r²SCAN+rVV10 with HSE06 band edges run on I4/mmm WSi2(001) on Cmcm SnSe(010) (remark: this method failed a lab check: a barrier's change between two metals on one substrate) finished: Schottky barrier Φn = -0.08 eV, Schottky barrier Φp = 0.57 eV
r²SCAN with HSE06 band edges run on Ni2In3–4H-SiC(000-1) interface (remark: this method failed its lab check) finished: Schottky barrier Φn = 1.76 eV, Schottky barrier Φp = 1.37 eV
r²SCAN+rVV10 with HSE06 band edges run on tetragonal zirconia-structured ZrO2(101)–Pd(001) interface finished: Schottky barrier Φn = 2.24 eV
r²SCAN+rVV10 with HSE06 band edges run on Pm-3m FeCo(110) on Pm-3m KZnF3(100), fit 2 (remark: this method failed a lab check: a barrier's change between two metals on one substrate) finished: Schottky barrier Φn = 2.50 eV, Schottky barrier Φp = 3.87 eV